First-principles data

| Crystal | Case | Method | Remark | Largest eigenvalue of κ_lat (r2SCAN+U, phonon BTE, T = 300 K) [W m⁻¹ K⁻¹] | κ_l,avg (300 K, isotopically pure, BTE, r²SCAN+U) [W m⁻¹ K⁻¹] | r2SCAN+U phonon thermal conductivity in the a direction at room temperature from Boltzmann transport theory [W m⁻¹ K⁻¹] | Lattice contribution to the thermal conductivity along b at room temperature (Peierls–Boltzmann equation, r2SCAN with a Hubbard U correction) [W m⁻¹ K⁻¹] | κ_L along c at room temperature (r2SCAN+U, phonon BTE) [W m⁻¹ K⁻¹] |
|---|---|---|---|---|---|---|---|---|
| beta-NiB4O7 | temperature: 300 | r2SCAN+U | without scattering by spins | 38.91 | 37.96 | 33.39 | 37.85 | 38.91 |